With r2SCAN+rVV10, we obtain for Cl2F4MoO2Te (space group No. 8) a unit cell volume (20 atoms) of 355.8 Å³.
With HSE06, we obtain for CN2NbZr2 (space group No. 44) a unit cell volume (Z = 2) of 140.4 Å³ and a volume per atom of 11.70 Å³.